Calculated properties

PBE gives LaCu2Si2 (space group I4/mmm) a conventional cell volume of 172.4 Å³, a number of formula units Z of 2 and a volume per atom of 17.24 Å³.
r²SCAN+D4 predicts that Bi2Se2IBr (space group Pm) has a unit cell volume of 205.7 Å³, a number of atoms in the cell of 6 and a volume per atom of 34.28 Å³.
LDA predicts that V2NAs (space group P63/mmc) has a unit-cell volume of 89.12 Å³, a number of formula units Z of 2 and a volume per atom of 11.14 Å³.
PBE predicts that AlGaN2 (space group P3m1) has a unit-cell volume of 44.80 Å³ and a number of formula units Z of 1.
r2SCAN predicts that ZrSn2GeO8 (space group Cmm2) has a volume of the conventional unit cell of 279.0 Å³ and a number of atoms in the cell of 24.
PBEsol predicts that Pd9AlSn2 (space group P-3m1) has a unit cell volume (Z = 1) of 182.7 Å³.
r2SCAN predicts that BaGa2Ge2O8 (space group C2/c) has a unit cell volume (104 atoms) of 1644 Å³.
r²SCAN+D4 predicts that BaSrPF (space group P4/nmm) has a unit cell volume of 220.6 Å³ and a number of atoms in the cell of 8.
r2SCAN gives Nb4CP3 (space group P63/mmc) a volume of the conventional unit cell of 237.1 Å³ and a number of atoms in the cell of 16.
MACE-MPA-0 (machine-learned potential) gives KLaRu2O6 (space group I-42m) a conventional cell volume of 249.7 Å³ and a number of atoms in the cell of 20.
GFN1-xTB (tight binding) gives GaAl7P2As6 (space group Pm) a unit-cell volume of 348.0 Å³ and a number of formula units Z of 1.
r²SCAN+U predicts that Li2Fe3VO8 (space group Imm2) has a unit cell volume of 285.0 Å³ and a number of atoms in the cell of 28.
AM05 predicts that Al2CGe (space group P63/mmc) has a conventional cell volume (8 atoms) of 104.7 Å³ and a volume per atom of 13.09 Å³.
LDA gives InScN2 (space group P3m1) a volume of the conventional unit cell of 57.62 Å³, a number of formula units Z of 1 and a volume per atom of 14.41 Å³.
SevenNet-l3i5 (machine-learned potential) gives Zn6SnO8 (space group Fm-3m) a unit cell volume of 671.1 Å³ and a number of formula units Z of 4.
revTPSS predicts that RhCo (space group R-3m) has a unit-cell volume (hexagonal axes, 6 atoms) of 73.40 Å³.
PET-OMat-S+D3(BJ) (machine-learned potential) predicts that CuSc3P2Te2 (space group P-4m2) (remark: doubtful: it relaxed to a cell whose proportions differ from the given one's by over 8%) has a volume of the conventional unit cell of 194.4 Å³, a number of formula units Z of 1 and a volume per atom of 24.29 Å³.
r2SCAN gives AgCuAl (space group P-6m2) a cell volume of 43.74 Å³ and a number of formula units Z of 1.
r2SCAN predicts that NbRuCu2 (space group P4/mmm) has a conventional cell volume (Z = 1) of 54.48 Å³.
r²SCAN+rVV10 gives PtPSe4 (space group C2/m) a cell volume of 257.2 Å³ and a number of atoms in the cell of 12.
WC predicts that Mg4SiGe (space group P4/mmm) has a volume of the unit cell (6 atoms) of 128.0 Å³ and a volume per atom of 21.33 Å³.
HSEsol gives HfAuAl (space group Amm2) a conventional cell volume of 106.0 Å³ and a number of formula units Z of 2.
LDA gives CaSnN2 (space group P4/nmm) a unit-cell volume of 121.3 Å³, a number of atoms in the cell of 8 and a volume per atom of 15.16 Å³.
SevenNet-0 (machine-learned potential) gives La4Y2Sn3N2 (space group Imm2) a cell volume of 626.5 Å³ and a number of formula units Z of 2.
BEEF-vdW gives Nb3Se2 (space group R-3m) a unit cell volume (hexagonal axes) of 285.6 Å³, a number of formula units Z of 3 and a volume per atom of 19.04 Å³.
PBEsol predicts that CaAgAs (space group I4/mmm) has a unit-cell volume of 255.5 Å³ and a number of formula units Z of 4.
r2SCAN gives RbNaTiO3 (space group C2/c) a unit cell volume (24 atoms) of 356.9 Å³.
r2SCAN gives CuPS (space group Pnma) a volume of the unit cell (12 atoms) of 207.6 Å³.
SevenNet-0 (machine-learned potential) gives KSc2NbO6 (space group C2/m) a unit cell volume (Z = 4) of 521.4 Å³.
r²SCAN+rVV10 gives IrSF (space group P61) a cell volume V of 285.7 Å³ and a number of atoms in the cell of 18.
r2SCAN predicts that Hf2IrSi2 (space group Immm) has a conventional cell volume of 162.3 Å³ and a number of formula units Z of 2.
PET-OMAD-S (machine-learned potential) predicts that InZnGaAl2 (space group I4mm) has a unit cell volume (10 atoms) of 189.7 Å³.